First-principles data

PbMgSeTe (space group P2/m, No. 10)
functional: PET-OMat-S (machine-learned potential)
conventional cell volume (8 atoms): 226.3 Å³
volume per atom: 28.28 Å³

Ba4SbTe2I (space group I4/mmm, No. 139)
functional: r2SCAN meta-GGA
conventional cell volume: 715.8 Å³
number of formula units Z: 2

zinc-blende magnesium selenide (space group F-43m, No. 216)
functional: SCAN
conventional cell volume: 209.2 Å³
number of formula units Z: 4
volume per atom: 26.15 Å³

LiBeBr3 (space group C2/m, No. 12)
functional: r²SCAN+rVV10
conventional cell volume (Z = 4): 450.4 Å³
volume per atom: 22.52 Å³

Ba5Ga (space group P4/mmm)
functional: HSE06 hybrid DFT
conventional cell volume: 334.7 Å³
number of formula units Z: 1

HfTa5C6 (space group P-3m1, No. 164)
functional: r2SCAN meta-GGA
conventional cell volume (12 atoms): 136.0 Å³

SrZnBe2F8 (space group C2/m, No. 12)
functional: r2SCAN meta-GGA
conventional cell volume: 301.0 Å³
number of formula units Z: 2

LaIn2HgSi (space group I4mm)
functional: HSE06 hybrid DFT
conventional cell volume (10 atoms): 248.8 Å³
volume per atom: 24.88 Å³

Sc5ZrZn6 (space group Cmmm, No. 65)
functional: r2SCAN meta-GGA
conventional cell volume: 443.0 Å³
number of atoms in the cell: 24

Mn2P5O15 (space group P2/c)
functional: r²SCAN+U
conventional cell volume (44 atoms): 548.2 Å³

Mn7Ge4 (space group Cm)
functional: r2SCAN meta-GGA
conventional cell volume: 332.0 Å³
number of formula units Z: 2

Cu3AlTe4 (space group P-43m, No. 215)
functional: r2SCAN meta-GGA
conventional cell volume (8 atoms): 198.1 Å³

Cs3AuPbGe3 (space group Pmm2, No. 25)
functional: r²SCAN+rVV10
conventional cell volume (Z = 2): 595.8 Å³

calcite-type zinc carbonate
functional: r²SCAN, at 300 K with vibrations
conventional cell volume (hexagonal axes): 284.4 Å³
number of atoms in the cell: 30

Pd5Pt4 (space group C2/m, No. 12)
functional: EAM (force field)
conventional cell volume (Z = 2): 264.5 Å³

ordered Mg0.8Cd0.2Se (space group P3m1, No. 156)
functional: r²SCAN+rVV10
conventional cell volume (20 atoms): 530.4 Å³

B2 ZrOs
functional: AM05
conventional cell volume: 34.10 Å³
number of formula units Z: 1
volume per atom: 17.05 Å³

CuTiF6 (space group P-1)
functional: r²SCAN+U
conventional cell volume (8 atoms): 101.4 Å³

ordered HfTe0.5Se0.5S4 (space group P-1, No. 2)
functional: SevenNet-l3i5+D3(BJ) (machine-learned potential)
conventional cell volume (12 atoms): 253.1 Å³
volume per atom: 21.09 Å³

Hf4CN3 (space group C2/m, No. 12)
functional: PET-OMAD-S (machine-learned potential)
conventional cell volume (16 atoms): 185.4 Å³
volume per atom: 11.59 Å³

KNbS2 (space group P63/mmc, No. 194)
functional: r²SCAN+rVV10
conventional cell volume: 158.5 Å³
number of atoms in the cell: 8
volume per atom: 19.81 Å³

Sn3S5Se (space group P31m, No. 157)
functional: rVV10
conventional cell volume (Z = 1): 217.7 Å³

K4CdZnSn2 (space group C2/m)
functional: DFT-LDA
conventional cell volume (16 atoms): 524.8 Å³

ZrPt2 (space group Immm, No. 71)
functional: DFT (PBEsol)
conventional cell volume: 102.5 Å³
number of atoms in the cell: 6
volume per atom: 17.08 Å³

NiAg3Au12 (space group P4/mmm, No. 123)
functional: r2SCAN meta-GGA
conventional cell volume (Z = 1): 272.6 Å³

Zr8Co2N (space group C2/m)
functional: r2SCAN meta-GGA
conventional cell volume (Z = 2): 415.4 Å³

SrLaI3 (space group Cmc21)
functional: r²SCAN+rVV10
conventional cell volume: 1505 Å³
number of formula units Z: 8

ordered Mg0.5Hg0.5S0.25Te0.75 (space group Cm, No. 8)
functional: r2SCAN meta-GGA
conventional cell volume: 513.1 Å³
number of atoms in the cell: 16

Hf3ZrCN3 (space group I4mm, No. 107)
functional: MACE-MPA-0 (machine-learned potential)
conventional cell volume: 190.7 Å³
number of atoms in the cell: 16

PtTe (space group R-3m, No. 166)
functional: DFT-LDA
conventional cell volume (hexagonal axes): 267.2 Å³
number of atoms in the cell: 12
volume per atom: 22.27 Å³

Ti7Cl16 (space group Pnnm)
functional: r²SCAN+rVV10
conventional cell volume (46 atoms): 958.2 Å³
volume per atom: 20.83 Å³

ScGa2AlN4 (space group I-4, No. 82)
functional: DFT (PBEsol)
conventional cell volume: 189.2 Å³
number of formula units Z: 2
volume per atom: 11.82 Å³